DFT results

r2SCAN gives Ba2MgPt2 (Immm) a Ba 5p PDOS per atom integrated over occupied states of 6.0, an occupied Ba 5p band center relative to the Fermi level of -13.98 eV, a Pt 5d PDOS per atom integrated over occupied states of 9.4 and an occupied Pt 5d band center relative to the Fermi level of -2.98 eV. r2SCAN gives ordered Ti2In0.5Ga2.5 (P4/m) a Ga 4s PDOS per atom integrated over occupied states of 1.1, an occupied Ga 4s band center relative to the Fermi level of -6.63 eV, a Ga 4p PDOS per atom integrated over occupied states of 2.3 and an occupied Ga 4p band center relative to the Fermi level of -3.49 eV. r2SCAN gives Ba3AlSn2O9 (P-3m1) a Sn 5p PDOS per atom integrated over occupied states of 0.9, an occupied Sn 5p band center relative to the Fermi level of -3.91 eV, an O 2p PDOS per atom integrated over occupied states of 5.2 and an occupied O 2p band center relative to the Fermi level of -1.74 eV. r²SCAN+U gives SrCaFe(PO4)2 (P-1) a Fe 3d PDOS per atom integrated over occupied states of 6.2, a band center ε_3d − E_VBM of occupied Fe states of -3.34 eV, a P 3p PDOS per atom integrated over occupied states of 1.0, a band center ε_3p − E_VBM of occupied P states of -6.42 eV, an O 2p PDOS per atom integrated over occupied states of 5.1 and a band center ε_2p − E_VBM of occupied O states of -4.16 eV. r²SCAN+rVV10 gives RbCaGaTe3 (Cmcm) a Rb 4p PDOS per atom integrated over occupied states of 6.0, a band center ε_4p − E_VBM of occupied Rb states of -11.20 eV, a Ga 4s PDOS per atom integrated over occupied states of 1.2, a band center ε_4s − E_VBM of occupied Ga states of -6.81 eV, a Ga 4p PDOS per atom integrated over occupied states of 2.0 and a Te 5s PDOS per atom integrated over occupied states of 1.8. r2SCAN gives Rb3TcN3 (P21/c) a Rb 4p PDOS per atom integrated over occupied states of 6.0, a band center ε_4p − E_VBM of occupied Rb states of -12.12 eV, a Tc 4d PDOS per atom integrated over occupied states of 4.9, a band center ε_4d − E_VBM of occupied Tc states of -4.26 eV, a N 2p PDOS per atom integrated over occupied states of 4.2 and a band center ε_2p − E_VBM of occupied N states of -2.74 eV. r²SCAN+rVV10 predicts that MgCl2·12H2O (P21/c) has an O 2p PDOS per atom integrated over occupied states of 5.1, a band center ε_2p − E_VBM of occupied O states of -2.88 eV, a H 1s PDOS per atom integrated over occupied states of 0.4, a band center ε_1s − E_VBM of occupied H states of -5.90 eV, a Cl 3p PDOS per atom integrated over occupied states of 5.6 and a band center ε_3p − E_VBM of occupied Cl states of -0.24 eV. r2SCAN gives Ni2PdSi4 (R-3m) a Ni 3d PDOS per atom integrated over occupied states of 8.9, an occupied Ni 3d band center relative to the Fermi level of -3.26 eV, a Pd 4d PDOS per atom integrated over occupied states of 9.2, an occupied Pd 4d band center relative to the Fermi level of -3.65 eV, a Si 3p PDOS per atom integrated over occupied states of 2.8 and an occupied Si 3p band center relative to the Fermi level of -4.44 eV. r2SCAN gives Sr3Rh4Ge4 (I-43m) a Rh 4d PDOS per atom integrated over occupied states of 8.5, an occupied Rh 4d band center relative to the Fermi level of -2.71 eV, a Ge 4s PDOS per atom integrated over occupied states of 1.5, an occupied Ge 4s band center relative to the Fermi level of -8.94 eV, a Ge 4p PDOS per atom integrated over occupied states of 3.1 and an occupied Ge 4p band center relative to the Fermi level of -2.99 eV. r²SCAN+rVV10 predicts that C12H15NO8S (P21) has a N 2p PDOS per atom integrated over occupied states of 3.4, a band center ε_2p − E_VBM of occupied N states of -4.57 eV, a S 3p PDOS per atom integrated over occupied states of 1.5 and a band center ε_3p − E_VBM of occupied S states of -6.80 eV. r2SCAN predicts that YCoRuP2 (I-4m2) has a P 3p PDOS per atom integrated over occupied states of 3.5 and an occupied P 3p band center relative to the Fermi level of -5.55 eV. r2SCAN gives SrNi2BiSb (P21/m) a Sb 5s PDOS per atom integrated over occupied states of 1.7, an occupied Sb 5s band center relative to the Fermi level of -9.93 eV, a Sb 5p PDOS per atom integrated over occupied states of 4.1 and an occupied Sb 5p band center relative to the Fermi level of -3.36 eV.